DFT results

NpAsTe (space group P4/nmm)
functional: PBE
unit cell volume: 152.3 Å³
number of formula units Z: 2

lithium bismuth zirconium oxide LiBiZr2O6 (space group #146)
functional: PBEsol
unit cell volume (hexagonal axes, 30 atoms): 391.1 Å³

lanthanum scandium silicide LaScSi (space group #139)
functional: PBEsol
unit cell volume: 292.0 Å³
number of formula units Z: 4

BaSr2CuF8 (space group P-1)
functional: r²SCAN+U
unit cell volume: 195.4 Å³
number of atoms in the cell: 12
volume per atom: 16.28 Å³

TiSiO4 (space group F-43m)
functional: PET-OMat-S (machine-learned potential)
unit cell volume: 503.4 Å³
number of atoms in the cell: 24

KZn2BO3Cl2 (space group R32)
functional: SevenNet-l3i5 (machine-learned potential)
unit cell volume (hexagonal axes): 585.8 Å³
number of formula units Z: 3

W2Mo3Ni (space group Cm)
functional: r2SCAN
unit cell volume: 181.4 Å³
number of formula units Z: 2

La2SbS (space group #12)
functional: PBEsol
unit cell volume (8 atoms): 235.3 Å³